Simulation summary

| compound | symmetry | method | result |
|---|---|---|---|
| Ga₂TeSe | P3̄m1, No. 164 | MACE-MPA-0+D3(BJ) (machine-learned potential) | unit cell volume 216.2 Å³; number of atoms in the cell 8; volume per atom 27.03 Å³ |
| AcRuH₃ (actinium ruthenium hydride) | Pm3̄m, No. 221 | DFT (r2SCAN) | unit cell volume (5 atoms) 58.30 Å³; volume per atom 11.66 Å³ |